Computed values

tetragonal Th2NBiS [I-4m2, No. 119] | DFT (PBEsol) | unit cell volume 244.1 Å³ | number of formula units Z 2 | volume per atom 24.41 Å³
Rb2ScInF6 [Fm-3m] | SevenNet-0 (machine-learned potential) | unit cell volume (Z = 4) 812.2 Å³